[r2SCAN] elpasolite YLiCs2Br6: electronic permittivity by r2SCAN = 3.17
[r2SCAN] PdNa2H4 (No. 123): electronic permittivity by r2SCAN = 4.79
[r2SCAN] BeP2O6 (No. 43): electronic permittivity by r2SCAN = 2.32
[r2SCAN] ZnBaO2 (No. 152): electronic permittivity by r2SCAN = 3.88
[r2SCAN] Te6ICl2 (No. 8): electronic permittivity by r2SCAN = 12.95
[r2SCAN] BiAgI4 (No. 10): electronic permittivity by r2SCAN = 6.95
[r2SCAN] SbSBr (Pnma): electronic permittivity by r2SCAN = 7.34
[r2SCAN] TlInCl2 (P21/m): electronic permittivity by r2SCAN = 5.41